* 4H-carborundum, nearest-neighbor Ga_{Si}–F_{i} pair: r2SCAN meta-GGA metastable ε(0/1-) − Ev 1.30 eV, metastable ε(1-/2-) − Ev 0.56 eV
* zinc-blende ZnSe (F-43m), V_{Se}: r2SCAN meta-GGA metastable ε(2+/1+) − Ev 1.50 eV, metastable ε(1+/0) − Ev 0.59 eV
* c-indium sesquioxide, nearest-neighbor Sn_{In}–V_{In} pair: HSE06 hybrid DFT (remark: the host may rearrange around Sn_In–v_In(+1)) metastable ε(1+/0) − Ev 1.90 eV, metastable Ec − ε(1+/0) 0.71 eV
* hexagonal boron nitride, nearest-neighbor B_{N}–Mg_{B} pair: r2SCAN meta-GGA (remark: B_N–Mg_B(-3) has rearranged away from the named sites; B_N–Mg_B(-3) may not be converged) metastable ε(2-/3-) − Ev 4.49 eV
* cubic cadmium(II) telluride, nearest-neighbor V_{Te}–V_{Te} pair: HSE06 hybrid DFT metastable ε(1+/0) − Ev 0.82 eV, metastable Ec − ε(1+/0) 0.69 eV
* alpha-aluminium oxide, nearest-neighbor Ga_{Al}–Cu_{i} pair: HSE06 hybrid DFT metastable ε(1+/0) − Ev 6.55 eV, metastable Ec − ε(1+/0) 1.55 eV
* β-Ga2O3 (C2/m), C on O's site next to interstitial H: r2SCAN meta-GGA (remark: C_O–H_i(+5) may not be converged; the host may rearrange around C_O–H_i(+5)) metastable ε(5+/4+) − Ev 0.94 eV
* zinc-blende gallium(III) antimonide, nearest-neighbor Te_{Sb}–V_{Sb} pair: HSE06 hybrid DFT (remark: the host may rearrange around Te_Sb–v_Sb(+2); Te_Sb–v_Sb can rearrange into a lower defect) metastable ε(2+/1+) − Ev 0.26 eV, metastable Ec − ε(2+/1+) 0.50 eV
* rutile titanium(IV) oxide (P42/mnm), nearest-neighbor Nb_{Ti}–V_{Ti} pair: r2SCAN meta-GGA (remark: sensitive to the host's soft mode; the host may rearrange around Nb_Ti–v_Ti(+1); the host may rearrange around Nb_Ti–v_Ti(0)) metastable ε(1+/0) − Ev 0.58 eV
* α-quartz silicon(IV) oxide (P3221), Li_{i}: r2SCAN meta-GGA (remark: the host may rearrange around Li_i(-1)) metastable ε(0/1-) − Ev 5.29 eV
* zinc-blende aluminium arsenide (F-43m), nearest-neighbor O_{As}–Te_{As} pair: HSE06 hybrid DFT metastable ε(2+/1+) − Ev 1.12 eV, metastable Ec − ε(2+/1+) 0.97 eV
* monoclinic hafnium dioxide, nearest-neighbor In_{Hf}–V_{O} pair: r2SCAN meta-GGA metastable ε(1+/0) − Ev 2.96 eV, metastable ε(0/1-) − Ev 2.53 eV
* cubic gallium monoarsenide, nearest-neighbor Se_{As}–V_{As} pair: HSE06 hybrid DFT (remark: Se_As–v_As can rearrange into a lower defect) metastable ε(2+/1+) − Ev 0.60 eV, metastable Ec − ε(2+/1+) 0.75 eV
* cubic Y2O3 (Ia-3), F on O's site next to a vacancy of Y: HSE06 hybrid DFT metastable ε(0/1-) − Ev 1.54 eV, metastable Ec − ε(0/1-) 4.11 eV, metastable ε(1-/2-) − Ev 1.39 eV, metastable Ec − ε(1-/2-) 4.27 eV
* rutile tin(IV) oxide (P42/mnm), nearest-neighbor Ga_{Sn}–N_{O} pair: r2SCAN meta-GGA (remark: Ga_Sn–N_O(+3) has rearranged away from the named sites) metastable ε(3+/2+) − Ev 1.03 eV
* cubic magnesium monoxide (Fm-3m), nearest-neighbor Ga_{Mg}–H_{i} pair: HSE06 hybrid DFT metastable ε(2+/1+) − Ev 4.61 eV, metastable Ec − ε(2+/1+) 1.93 eV, metastable ε(1+/0) − Ev 3.63 eV, metastable Ec − ε(1+/0) 2.92 eV, metastable ε(0/1-) − Ev 6.48 eV, metastable Ec − ε(0/1-) 0.06 eV
* monoclinic ZrO2 (P21/c), Mg on Zr's site next to interstitial F: HSE06 hybrid DFT (remark: Mg_Zr–F_i can rearrange into a lower defect) metastable ε(2-/3-) − Ev 1.95 eV, metastable Ec − ε(2-/3-) 3.26 eV
* hafnium zirconate (Pc), nearest-neighbor Mg_{Hf}–Sr_{Hf} pair, compositionally ordered alloy: r2SCAN meta-GGA metastable ε(0/1-) − Ev 0.33 eV, metastable ε(3-/4-) − Ev 1.09 eV
* alpha-tin(II) oxide (P4/nmm), nearest-neighbor N_{O}–V_{O} pair: r2SCAN meta-GGA metastable ε(1+/0) − Ev 0.34 eV, metastable ε(0/1-) − Ev 0.24 eV
* wurtzite beryllium monoxide, nearest-neighbor V_{O}–V_{O} pair: r2SCAN meta-GGA (remark: v_O–v_O(-4) may not be converged) metastable ε(3-/4-) − Ev 7.82 eV
* cubic diamond (carbon), nearest-neighbor Mg_{C}–C_{i} pair: r2SCAN meta-GGA (remark: Mg_C–C_i(+1) has rearranged away from the named sites; Mg_C–C_i(0) has rearranged away from the named sites) metastable ε(1+/0) − Ev 2.54 eV
* monoclinic indium gallium zinc oxide (P2/m), nearest-neighbor Li_{Zn}–V_{O} pair, compositionally ordered alloy: PBE0 metastable ε(1+/0) − Ev 3.28 eV, metastable ε(0/1-) − Ev 3.22 eV
* alpha-quartz germanium oxide, nearest-neighbor Y_{Ge}–V_{O} pair: HSE06 hybrid DFT metastable ε(1+/0) − Ev 3.74 eV, metastable Ec − ε(1+/0) 1.72 eV
* zinc-blende GaP (F-43m), N on P's site next to a vacancy of P: HSE06 hybrid DFT (remark: N_P–v_P can rearrange into a lower defect) metastable ε(3+/2+) − Ev 0.31 eV, metastable Ec − ε(3+/2+) 1.93 eV, metastable ε(2+/1+) − Ev 0.09 eV, metastable Ec − ε(2+/1+) 2.15 eV, metastable ε(1+/0) − Ev 1.18 eV, metastable Ec − ε(1+/0) 1.05 eV